DFT results

compound; symmetry; case; theory; remark; peak thermoelectric power factor per relaxation time at 300 K for a thermopower magnitude of 100 μV/K or more [×10¹⁰ W/(m K² s)]
Y3Ag3SnS8; R-3m; electrons; r2SCAN with spin–orbit coupling; The undoped crystal's own electrons and holes change the coefficient by 10 μV/K or more up to 10¹⁹ per cm³ at 600 K and up to 10¹⁹ at 900 K, and the second set's often at heavier doping and lower temperature too. Those values hang on the gap, and on giving electrons and holes the same relaxation time. r2SCAN usually makes a gap too narrow. HSE06 gives these bands a gap of 1.05 eV; 5.8